r2SCAN+U+rVV10 gives FeRb$_4$TeCl$_{12}$ in P4/mmm, tetragonal an average QTAIM charge of Rb of 0.88 e, an average QTAIM charge of Fe of 1.68 e, an average QTAIM charge of Te of 1.95 e and an average QTAIM charge of Cl of -0.59 e.